Computed values

Compound	Space group	Functional	Result
lonsdaleite-type Sn	-	DFT (PBE)	cell volume 149.2 Å³; number of atoms in the cell 4; volume per atom 37.31 Å³
ZnLiAu₄Cd₂Ba₂	C222	HSE06 hybrid DFT	cell volume (20 atoms) 503.0 Å³
rock-salt BaO	-	DFT-LDA	cell volume (Z = 4) 163.1 Å³
Ag₃TeSe₄	Cmmm	DFT (PBEsol)	cell volume (16 atoms) 339.5 Å³; volume per atom 21.22 Å³
FeTiTe₄	P2/m	rVV10	cell volume (6 atoms) 158.5 Å³
BiCd₂	P6/mmm	RPBE+SOC	cell volume (3 atoms) 87.14 Å³; volume per atom 29.05 Å³
SnGa₄Se₇	Pmn2₁	r2SCAN+rVV10	cell volume (24 atoms) 633.4 Å³; volume per atom 26.39 Å³
CuPt₅P	P4/mmm	vdW-DF-C09	cell volume 103.5 Å³; number of atoms in the cell 7
Ti5Mo	P-1	EAM (force field)	cell volume (6 atoms) 104.3 Å³; volume per atom 17.38 Å³
Ga₂Pd₄Mg₃	P3̄m1	HSE06 hybrid DFT	cell volume (9 atoms) 140.2 Å³; volume per atom 15.57 Å³
Si₅C₄Ge	I4̄	r2SCAN+rVV10	cell volume 239.9 Å³; number of formula units Z 2; volume per atom 11.99 Å³
Cu₄Sc₃	I4/mmm	MACE-MPA-0 (machine-learned potential)	cell volume (14 atoms) 231.5 Å³; volume per atom 16.54 Å³
PtGe₇SeTe₇	Cm	DFT (PBEsol)	cell volume (Z = 2) 779.7 Å³
CrB-type YGe	Cmcm	r2SCAN meta-GGA	cell volume (Z = 4) 181.9 Å³
CsSeH	P21/m	r2SCAN+rVV10	cell volume 169.8 Å³; number of atoms in the cell 6
La3AlO	P4/mmm	HSE06 hybrid DFT	cell volume 124.8 Å³; number of atoms in the cell 5
Fe2Ni3Pt	P4/mmm	r2SCAN meta-GGA	cell volume 71.67 Å³; number of atoms in the cell 6
Zn₃MgSe₄	P4̄3m	WC	cell volume 186.1 Å³; number of formula units Z 1
NbTl₃Se₄	I4̄3m	DFT (PBEsol)	cell volume 472.2 Å³; number of atoms in the cell 16; volume per atom 29.51 Å³
HfPt2O6	P-31m	r2SCAN meta-GGA	cell volume (9 atoms) 102.4 Å³
Fe2Pd3Pt2Ni	Amm2	PET-OMat-S (machine-learned potential)	cell volume (16 atoms) 225.0 Å³
Ga₂AsSb	Pmn2₁	DFT (PBEsol)	cell volume 204.0 Å³; number of formula units Z 2
NbTaLiKO₆	R3	DFT (PBE)	cell volume (hexagonal axes) 387.3 Å³; number of formula units Z 3
Pd₃SmB	Pm3̄m	SevenNet-l3i5 (machine-learned potential)	cell volume 82.90 Å³; number of formula units Z 1
Be	Im3̄m	r2SCAN meta-GGA	cell volume 15.62 Å³; number of atoms in the cell 2
LiNaK₂Te₂	P4̄m2	DFT (PBEsol)	cell volume 190.8 Å³; number of formula units Z 1
Pb₁₄PtPd₅	I4mm	PET-OMAD-S (machine-learned potential)	cell volume (Z = 2) 986.0 Å³; volume per atom 24.65 Å³
InZnSrSi₂	Imm2	N12	cell volume (Z = 2) 203.8 Å³; volume per atom 20.38 Å³
fluorite TiO₂	-	r2SCAN meta-GGA	cell volume (12 atoms) 110.2 Å³
GeSn₇	P4̄3m	DFT (PBEsol)	cell volume 264.7 Å³; number of formula units Z 1
CaSrSi	Pnma	PET-OMAD-S (machine-learned potential)	cell volume 350.2 Å³; number of atoms in the cell 12; volume per atom 29.19 Å³
Ti₃Sc₅As₈	Cm	DFT (PBEsol)	cell volume 601.1 Å³; number of formula units Z 2; volume per atom 18.79 Å³